## Ti3In2 (No. 166), (10-11)-oriented surface, 3.9 Å thick layer
PBEsol+DMFT results
linear specific heat coefficient γ: 30.980 mJ/(mol K²)

## Ni4Au (Immm)
PBEsol+DMFT results
linear specific heat coefficient γ: 110.50 mJ/(mol K²)

## La2Pd6Al (R-3m), (0001) surface, 5.8 Å film
PBEsol+DMFT results
linear specific heat coefficient γ: 7.983 mJ/(mol K²)

## BaNi2Si (No. 59), (100)-oriented surface, 8.0 Å thick layer
PBEsol+DMFT results
linear specific heat coefficient γ: 9.476 mJ/(mol K²)

## NiTaO4 (F222), on the lattice of FeTaO4
PBEsol+DMFT results
linear specific heat coefficient γ: 24.816 mJ/(mol K²)

## Ni5BiTe2 (No. 139)
PBEsol+DMFT results
linear specific heat coefficient γ: 16.016 mJ/(mol K²)

## Y3PdZn2 (No. 123), uniaxially strained by -2.4% along [001]
PBEsol+DMFT results
linear specific heat coefficient γ: 9.336 mJ/(mol K²)

## LaZrCo2Si2 (No. 164)
PBEsol+DMFT results
linear specific heat coefficient γ: 15.834 mJ/(mol K²)